DFT results

Formula; Symmetry; Functional; Remark; Total spin moment [μB/formula unit]
monoclinic Sb2O(SO4)2; No. 5; DFT-PBEsol; -; 0.00
orthorhombic Zn(NH2)F; No. 25; r2SCAN+rVV10; -; 0.00
rock-salt EuTe; -; DFT-PBE; -; 6.99
monoclinic Fe2CoNi3; No. 10; optB88-vdW+SOC; another spin order may be lower; 8.80
Ti3V2O11; C2/c; r2SCAN+U; -; 0.00
monoclinic CoCu3Ni; No. 8; HSE12s; "doubtful: it relaxed to a cell whose proportions differ from the given one's by over 8%; another spin order may be lower"; 3.01
Mo3SBr3; R-3; DFT-r2SCAN; -; 0.00
ScV2Al20; Fd-3m; DFT-r2SCAN; -; 0.00
Ba6Pt2Zn; P-31m; DFT-r2SCAN; -; 0.00
orthorhombic TiHf2NbO8; No. 65; optB88-vdW; another spin order may be lower; 0.89
KMgAs; P4/nmm; r2SCAN+rVV10; -; 0.00
monoclinic MnFe3B4; No. 15; DFT-r2SCAN; another spin order may be lower; 8.21